DFT results

Q: What does r²SCAN give for V2TiSr4O10 [I4/mmm] (remark: another spin order may be lower)?
A: The net moment is 2.01 μB/formula unit.

Q: What does r²SCAN give for HfNbFe4 [F-43m]?
A: The net moment is 7.55 μB/formula unit.

Q: What does r2SCAN+U give for Fe7O9 [C2/m]?
A: The magnetic moment is 0.00 μB/formula unit.

Task: estimate the r2SCAN+U result for Tc4Cr2NaO5F13 [C2].
Answer: net moment 0.00 μB/formula unit

Task: estimate the HISS result for IrNaRbF6 [P312] (remark: another spin order may be lower).
Answer: net magnetic moment 1.00 μB per formula unit

Q: What does r²SCAN give for Ga4Ni3Co7 [R3]?
A: The total spin moment per formula unit is 10.00 μB.

Q: What does r²SCAN give for Ti5BSb3 [P6_3/mcm]?
A: The total magnetic moment is 0.00 μB per formula unit.

Q: What does PBE give for L12 Pb3La?
A: The magnetic moment is 0.00 μB per formula unit.

Q: What does PBEsol give for Mg5Fe3H20 [I-4]?
A: The M_tot is 0.00 μB per formula unit.

Q: What does r²SCAN give for AgCu2Ni [P2/m]?
A: The net moment is 0.43 μB/formula unit.

Task: estimate the RPBE result for RbVF3 [Pm-3m].
Answer: magnetic moment per formula unit 0.00 μB

Task: estimate the r²SCAN result for Pr2NbO4(AsO4) [I-4m2] (remark: 4f moments left out).
Answer: magnetic moment per formula unit 0.00 μB

Task: estimate the r²SCAN result for WIrAg2O6 [P2_1/m] (remark: the magnetic order is undecided).
Answer: total magnetic moment per formula unit 1.0 μB

Q: What does r²SCAN give for AlTiOs2 [P6_3/mmc]?
A: The net magnetic moment is 0.00 μB/formula unit.

Q: What does PBEsol give for PtTa [P4/mmm]?
A: The magnetic moment is 0.00 μB per formula unit.

Q: What does r²SCAN give for IrNi2Cr [I-4m2]?
A: The total spin moment is 0.00 μB/formula unit.

Q: What does vdW-DF2 give for Ag2Sb2MnSe6 [C2/m] (remark: another spin order may be lower)?
A: The magnetic moment is 3.74 μB per formula unit.

Q: What does r²SCAN give for O-AlNbTi2?
A: The net moment is 0.00 μB/formula unit.

Task: estimate the PBEsol result for 2H-MnBaO3 [P6_3/mmc] (remark: other calculations of this phase find no net moment).
Answer: total magnetization per formula unit 2.99 Bohr magnetons

Q: What does r²SCAN give for BiSc2Te [R-3m]?
A: The magnetic moment is 0.00 μB per formula unit.

Task: estimate the r2SCANh result for WLu2Ba3O9 [P-3m1].
Answer: total spin moment 0.00 μB/formula unit

Task: estimate the r2SCAN+rVV10 result for PtBa4 [P2/m].
Answer: total spin moment 0.42 μB/formula unit

Q: What does r2SCAN+rVV10 give for In2MgTe3 [I4/mmm]?
A: The magnetic moment is 0.00 μB per formula unit.

Task: estimate the r2SCAN+U result for CrAlO3 [R-3].
Answer: magnetic moment per formula unit 0.00 μB

Q: What does PBE give for VZrHfN3 [P-3m1] (remark: another spin order may be lower)?
A: The total magnetic moment is 0.74 μB/formula unit.

Q: What does r²SCAN give for BaAl3Si [I4mm]?
A: The total spin moment is 0.00 μB/formula unit.

Task: estimate the r²SCAN result for CoP2 [P2_12_12].
Answer: total magnetization per formula unit 0.00 Bohr magnetons

Q: What does r²SCAN give for Mn2RbCs2F7 [I4/mmm]?
A: The total spin moment per formula unit is 0.00 μB.

Task: estimate the r²SCAN result for Mn2Ag2Si2O7 [Ama2].
Answer: net moment per formula unit 0.00 μB

Task: estimate the r²SCAN result for MoCoCaSrO6 [P4/n] (remark: another spin order may be lower).
Answer: total magnetic moment 3.0 μB/formula unit

Q: What does r²SCAN give for Cu2Hf [I4/mmm]?
A: The magnetic moment per formula unit is 0.00 μB.

Q: What does HSE06 give for CsB2O3F [P3]?
A: The total spin moment per formula unit is 0.00 μB.